Calculated properties

Within MACE-MPA-0 (machine-learned potential), Sr2PbTiO6 (P4mm) (remark: doubtful: it relaxed to a cell whose proportions differ from the given one's by over 8%) is found to have a conventional cell volume of 153.0 Å³ and a number of atoms in the cell of 10.

Within AM05, orthorhombic Ta₃W (Immm) is found to have a cell volume V (8 atoms) of 136.2 Å³ and a volume per atom of 17.03 Å³.

Within r²SCAN+SOC, rhombohedral Lu₃S₂ (R-3m) is found to have a unit cell volume (hexagonal axes) of 328.6 Å³, a number of atoms in the cell of 15 and a volume per atom of 21.90 Å³.

Sr3Mg8Sc(PO4)8 (P3) was studied in PBE0, where its cell volume V equals 705.6 Å³, its number of atoms in the cell equals 52 and its volume per atom equals 13.57 Å³.

Ba3InO (Pm-3m) was studied in DFT (LDA), where its unit cell volume (5 atoms) equals 154.2 Å³.

monoclinic PbCdSn₂Se₂S₂ (C2/m) was studied in PET-MAD-S 1.6 (machine-learned potential), where its conventional cell volume equals 409.5 Å³ and its number of formula units Z equals 2.

Within DFT-r2SCAN, tetragonal Nb₄NiGe (P4/mcc) is found to have a cell volume V of 196.0 Å³, a number of formula units Z of 2 and a volume per atom of 16.33 Å³.

tetragonal CrMoPt₈ (P4/m) was studied in BEEF-vdW (remark: doubtful: the cell isn't fully relaxed), where its conventional cell volume (Z = 1) equals 153.8 Å³ and its volume per atom equals 15.38 Å³.